Calculated properties

GGA-PBEsol run on BiMn2F9 (space group P-3m1) finished: cell volume per atom = 16.6 A^3/atom
HSE run on K₂NaTa₃O₉ (space group P3̄m1, trigonal), -0.8% biaxial strain parallel to (0001) finished: (0001) out-of-plane strain = 0.680 %
GGA-PBEsol run on Zr2PtNiSi4 (space group Pm), -1.5% biaxial strain in the (100) plane finished: near-Fermi-level density of states (DOS, window half-width ≈ 0.2 eV) = 0.515 states/eV per atom, strain-induced change in total energy = 5.051 meV atom⁻¹, ⟨σ_∥⟩ (tension positive) = -3.589 GPa
r²SCAN run on V₃Al (space group P4/mmm, tetragonal) finished: electrical resistivity at 300 K = 35.6 micro-ohm cm
r²SCAN run on ordered Ga₀.₂₅Al₀.₇₅N (110) surface (space group Pmn2₁, orthorhombic), GaN termination above AlN finished: height of occupied surface states above the valence-band maximum (VBM) = 0.22 eV, empty surface state depth below E_C = 0.65 eV, mean in-plane tensile surface stress = -1.1 N/m
r²SCAN run on Ni3In (space group Pm-3m), (111) surface, ending in Ni3In over Ni3In finished: mean in-plane tensile surface stress = 2.2 N/m
r2SCAN+rVV10 run on Rb₄OBr₂ (space group I4/mmm, tetragonal) finished: K_0 = 17 GPa
r2SCAN with spin–orbit coupling run on CrIr₅ (space group Cmmm, orthorhombic) finished: Cr orbital magnetic moment (spin quantization axis along b) = 0.077 Bohr magnetons, orbital magnetic moment of chromium with spins along c = 0.071 Bohr magnetons
r²SCAN run on CoCr₂Se₄ (space group C2/m, monoclinic) finished: electron effective mass along [010] = 3.0 m0, effective mass of electrons along the crystallographic a axis = 11 m0
HSE run on AgZnGaTe3 (space group Cm), Ho on Ag's site (remark: further charges may be stable; 4f levels left out) finished: E(2+/0) - E_VBM = 0.80 eV, E_CBM - E(2+/0) = 0.18 eV
derived from r2SCAN and from the RPA on formation and cohesion (on r2SCAN's orbitals) run on magnesium germanium nitride (space group I4̄2d, tetragonal) finished: formation energy difference (RPA − DFT) = 0.018 eV per atom
r²SCAN run on La₂Ir₃AuGe₄ (space group P4̄m2, tetragonal) finished: L* = 72, CIELAB a* (+ red, − green) = 5, color parameter b* = 4, C* value in CIELAB color space = 6